Calculated properties

Crystal  Symmetry  Theory  Result
Ti3AlC  Pm-3m  TPSS  mean atomic volume 14.5 Å³/atom
monoclinic Be₇Na₄P₆  C2, No. 5  PBE  crystal density 2.19 g/cm3; formation energy with respect to competing phases 60 meV per atom; crystal binding energy relative to isolated atoms 3.38 eV per atom
ZnHfO2F2  P2/c  G0W0 from r2SCAN (with r2SCAN's spin-orbit coupling added)  computed minimum direct band gap (G0W0+SOC) 6.95 eV; smallest vertical gap minus band gap by single-shot GW including spin-orbit effects 0.26 eV
LiAgV2O6  R3  at 0 K, r2SCAN+D4  maximum clamped Pockels coefficient r^S 11.99 pm/V; max. n³r^S 172.8 pm/V; maximum clamped EO figure of merit n³r/ε_r (ε_r in the field direction) 11.35 pm/V